Simulation summary

According to r²SCAN+U, Cl6Cs2TiV [P-3m1] has a unit cell volume of 288.3 Å³, a number of atoms in the cell of 10 and a volume per atom of 28.83 Å³.
According to SOGGA, wolframite indium tantalate [P2/c] has a unit cell volume of 144.6 Å³ and a number of formula units Z of 2.
At the DFT (LDA) level, B3P3Pd [Amm2] shows a unit cell volume of 220.3 Å³ and a number of formula units Z of 2.
According to DFT-r2SCAN, Cd2Mn3O8 [C2/m] has a unit cell volume of 291.5 Å³, a number of atoms in the cell of 26 and a volume per atom of 11.21 Å³.
According to rev-vdW-DF2, As2In2Sr [P6_3/mmc] has a unit cell volume of 285.7 Å³ and a number of atoms in the cell of 10.
According to DFT-r2SCAN, AgZn2AlS4 [I-42m] has a unit cell volume (16 atoms) of 326.0 Å³ and a volume per atom of 20.38 Å³.
At the DFT-r2SCAN level, AsGa3O12P2 [C2] shows a unit cell volume (36 atoms) of 473.1 Å³.
At the DFT-PBEsol level, Hf5Zr2N2 [C2/m] shows a unit cell volume of 317.8 Å³, a number of atoms in the cell of 18 and a volume per atom of 17.65 Å³.
At the DFT-PBE level, ordered Hf0.5Ti0.5O2 [P2_1/m] shows a unit cell volume of 142.4 Å³, a number of atoms in the cell of 12 and a volume per atom of 11.87 Å³.
At the PET-OMAD-S (machine-learned potential) level, MoNb [Cmmm] shows a unit cell volume of 65.24 Å³ and a number of atoms in the cell of 4.
According to MACE-MPA-0 (machine-learned potential), MnNi3Se6 [R-3] has a unit cell volume (hexagonal axes) of 548.1 Å³ and a number of formula units Z of 3.
At the PET-MAD-S 1.6 (machine-learned potential) level, Al2AsIn6P6Sb [Cm] shows a unit cell volume of 819.6 Å³ and a number of formula units Z of 2.
At the TM level, Au2RhSc [P4/mmm] shows a unit cell volume (4 atoms) of 65.43 Å³.
According to r²SCAN+rVV10, CaNiSr [P2_1/m] has a unit cell volume of 191.9 Å³ and a number of atoms in the cell of 6.
At the PET-OMat-S (machine-learned potential) level, AlCuNiZr [P-6m2] shows a unit cell volume of 120.7 Å³ and a number of atoms in the cell of 8.
At the optB88-vdW level, CaCdRb4Sn2 [C2/m] shows a unit cell volume (Z = 2) of 694.4 Å³.
At the DFT-PBEsol level, ordered Hf0.5Ti0.5SnO4 [I-42m] shows a unit cell volume of 262.5 Å³ and a number of atoms in the cell of 24.
According to vdW-DF3-opt2, hafnium digermanide (HfGe2) [I4/mmm] has a unit cell volume of 106.0 Å³ and a number of formula units Z of 2.
According to r²SCAN+rVV10, MnTa3N4 [Cmcm] has a unit cell volume of 335.4 Å³ and a number of formula units Z of 4.
At the r²SCAN+U level, DyFeGe2O7 [C2/m] shows a unit cell volume of 543.4 Å³ and a number of formula units Z of 4.
According to DFT-PBE, In2Ga2PAs2Sb [Pm] has a unit cell volume of 223.5 Å³ and a number of atoms in the cell of 8.
According to DFT-r2SCAN, As4Pd4Tb3 [Immm] has a unit cell volume of 413.4 Å³, a number of formula units Z of 2 and a volume per atom of 18.79 Å³.
According to DFT-HSE06, Fe10CoPt [P-1] has a unit cell volume (Z = 1) of 150.4 Å³.
According to PET-MAD-S 1.6 (machine-learned potential), CaBe2Ge2-type Pd2Sb2Sr has a unit cell volume (Z = 2) of 234.2 Å³ and a volume per atom of 23.42 Å³.
At the DFT-PBEsol level, AlNaSe2 [C2/c] shows a unit cell volume (16 atoms) of 384.5 Å³.
At the DFT-r2SCAN level, ordered MgHf0.75Zr0.25Ni2 [I4/mmm] shows a unit cell volume (32 atoms) of 473.1 Å³.
According to PET-OMat-S (machine-learned potential), B3 beryllium selenide has a unit cell volume (8 atoms) of 139.0 Å³.
According to HISS, C3N3Ti5V [P3m1] has a unit cell volume (Z = 1) of 112.0 Å³.
According to MACE-MPA-0+D3(BJ) (machine-learned potential), Mg3ScAlSiO8 [Cm] has a unit cell volume of 292.4 Å³ and a number of formula units Z of 2.
According to SevenNet-0 (machine-learned potential), WSi2C3 [Imm2] has a unit cell volume (12 atoms) of 131.9 Å³.
At the DFT-PBEsol level, N2O3Rb2Se3 [Pm] shows a unit cell volume (Z = 1) of 255.2 Å³.
At the DFT-r2SCAN level, Mn2NaO6Pr [R32] shows a unit cell volume (hexagonal axes) of 312.9 Å³, a number of atoms in the cell of 30 and a volume per atom of 10.43 Å³.